Simulation summary

## FeZr6Se2 in P-62m
DFT-r2SCAN results
energy above hull: 40 meV/atom
cohesive energy: 5.57 eV/atom
states at Fermi level: 0.54 per eV per atom
unenhanced Sommerfeld coefficient: 11.43 mJ/(mol K²)
density: 7.20 g/cm³

## Ni4In3Sn2Sb in P3m1, -3.6% biaxial strain in the (0001) plane
PBEsol+DMFT results
electronic heat capacity coefficient γ: 8.94 mJ/(mol K²)

## amorphous La-Nb-O (cation ratio La:Nb = 50:50)
r2SCAN+rVV10 results
remark: a learned potential made the glass
vibrational entropy at 300 K: 2.71 k_B per atom
zero-point energy: 62.9 meV/atom

## ZnRh5Mo4 in P4/mmm
DFT-r2SCAN results
energy above hull: 8 meV/atom
cohesive energy: 5.36 eV/atom
states at Fermi level: 0.50 per eV per atom
unenhanced Sommerfeld coefficient: 11.8 mJ/(mol K²)
density: 11.22 g/cm³

## Bi4Pd3RhSr2 in P-4m2
r2SCAN+rVV10 results
energy above hull: 28 meV/atom
cohesive energy: 3.90 eV/atom
states at Fermi level: 0.57 per eV per atom
unenhanced Sommerfeld coefficient: 13.4 mJ/(mol K²)
density: 9.58 g/cm³
formation energy with spin-orbit coupling: -0.535 eV/atom

## YTi2Ir2 in I4/mmm
PBEsol+DMFT results
electronic heat capacity coefficient γ: 12.795 mJ/(mol K²)

## V in Im-3m
DFT-r2SCAN results
isochoric heat capacity (50 K): 5.1 J/(mol K)
isochoric heat capacity (100 K): 14.7 J/(mol K)
isochoric heat capacity (200 K): 21.6 J/(mol K)
isochoric heat capacity (298 K): 23.3 J/(mol K)
isochoric heat capacity (600 K): 24.5 J/(mol K)
isochoric heat capacity (1000 K): 24.8 J/(mol K)
expt.: heat capacity 24.5 J/(mol K) (273 to 373 K, mean over range)

## AgHf2Sc in Pmma
DFT-r2SCAN results
energy above hull: 43 meV/atom
cohesive energy: 5.00 eV/atom
states at Fermi level: 0.70 per eV per atom
unenhanced Sommerfeld coefficient: 6.56 mJ/(mol K²)
density: 9.99 g/cm³
formation energy with spin-orbit coupling: -0.092 eV/atom

## AuBe5-type ZrNi5 in F-43m
PBEsol+DMFT results
electronic heat capacity coefficient γ: 36.480 mJ/(mol K²)
expt.: Sommerfeld coefficient 34.5 mJ/(mol K²) (AuBe5 type)

## NiNaIO6 in P312
DFT-r2SCAN results
vibrational entropy (50 K): 9.0 J/(mol K)
vibrational entropy (100 K): 34.2 J/(mol K)
vibrational entropy (200 K): 93.6 J/(mol K)
vibrational entropy (298 K): 149.4 J/(mol K)
vibrational entropy (600 K): 279.0 J/(mol K)
vibrational entropy (1000 K): 387.0 J/(mol K)

## CuSn with 1 of 10 Cu atoms replaced by Ag and 2 of 10 Sn atoms by Sb
DFT-r2SCAN results
volume change on forming from the elements: -4.89 %
heat of formation: -0.0208 eV/atom
energy above competing phases: 0.021 eV/atom

## Ga2Ag2TeS3 in C2
DFT-r2SCAN results
vibrational entropy (50 K): 56.0 J/(mol K)
vibrational entropy (100 K): 124.0 J/(mol K)
vibrational entropy (200 K): 228.0 J/(mol K)
vibrational entropy (298 K): 299.2 J/(mol K)
vibrational entropy (600 K): 432.8 J/(mol K)
vibrational entropy (1000 K): 533.6 J/(mol K)

## Ti6Bi2N, (0001) film, about 14 Å thick (on the ordered crystal's own axes), with Sc for the outermost Bi
PBEsol+DMFT results
electronic heat capacity coefficient γ: 50.652 mJ/(mol K²)

## La2CuAu2 in C2/m
DFT-r2SCAN results
energy above hull: 29 meV/atom
cohesive energy: 4.41 eV/atom
states at Fermi level: 0.76 per eV per atom
unenhanced Sommerfeld coefficient: 9.00 mJ/(mol K²)
density: 9.88 g/cm³
formation energy with spin-orbit coupling: -0.717 eV/atom

## AlPtNiTi in F-43m
PBEsol+DMFT results
electronic heat capacity coefficient γ: 9.876 mJ/(mol K²)

## BiLaCaO in P4/nmm
r2SCAN+rVV10 results
energy above hull: 92 meV/atom
cohesive energy: 5.16 eV/atom
states at Fermi level: 0.18 per eV per atom
unenhanced Sommerfeld coefficient: 1.68 mJ/(mol K²)
density: 6.60 g/cm³
formation energy with spin-orbit coupling: -2.195 eV/atom

## PtAl3Mo4 in Fmm2
PBEsol+DMFT results
electronic heat capacity coefficient γ: 12.600 mJ/(mol K²)

## Ag3Sc2Ge3 in Amm2
PET-MAD, harmonic, at constant volume, on a structure that the potential relaxed and DFT didn't results
harmonic heat capacity at 298 K by a learned potential: 191.2 J/(mol K)

## FeB-type HfSi in Pnma
first-order quasi-harmonic phonons in HSE06 (with r2SCAN's k-mesh correction) results
mean linear thermal expansion at 300 K by HSE06: 7.3 10⁻⁶/K
mean linear thermal expansion from 300 to 1000 K by HSE06: 7.96 10⁻⁶/K
mean Grüneisen parameter at 300 K by HSE06: 1.59
thermal pressure coefficient at 300 K by HSE06: 3.42 MPa/K
Reuss bulk modulus at 300 K by HSE06: 154.1 GPa
heat capacity at constant pressure at 300 K by HSE06: 44.8 J/(mol K)

## CrSbO4 in Cmmm
r2SCAN+U results
isochoric heat capacity (50 K): 7.8 J/(mol K)
isochoric heat capacity (100 K): 32.4 J/(mol K)
isochoric heat capacity (200 K): 78.0 J/(mol K)
isochoric heat capacity (298 K): 105.6 J/(mol K)
isochoric heat capacity (600 K): 135.6 J/(mol K)
isochoric heat capacity (1000 K): 144.0 J/(mol K)

## Ga3In3Mg in R-3
DFT-r2SCAN results
energy above hull: 107 meV/atom
cohesive energy: 2.45 eV/atom
states at Fermi level: 0.38 per eV per atom
unenhanced Sommerfeld coefficient: 6.30 mJ/(mol K²)
density: 6.32 g/cm³

## Co3Si in Cmcm
PBEsol+DMFT results
electronic heat capacity coefficient γ: 48.48 mJ/(mol K²)

## SnNiPtLa in R3m
PBEsol+DMFT results
electronic heat capacity coefficient γ: 6.864 mJ/(mol K²)

## Al4AuPt3La2 in P-4m2
DFT-r2SCAN results
energy above hull: 15 meV/atom
cohesive energy: 5.37 eV/atom
states at Fermi level: 0.67 per eV per atom
unenhanced Sommerfeld coefficient: 15.8 mJ/(mol K²)
density: 9.76 g/cm³
formation energy with spin-orbit coupling: -1.098 eV/atom